Simulation summary

Calculations on the (101) surface of Zr5Al3 (I4/mcm) (ending in Zr over Al) with DFT-r2SCAN yield a vertical relaxation of surface zirconium (negative towards the centre of the slab) of -0.31 Å.